MgY2ScC (P4/mmm) was studied in HSE06 hybrid DFT, where its formation energy equals -0.36 eV/atom.

Within r2SCAN meta-GGA, Zr4Ru7Ge6 (Im-3m) is found to have a quadrupole coupling size (Ge) of 6.63 MHz and a highest NQR line (Ge) of 1.11 MHz.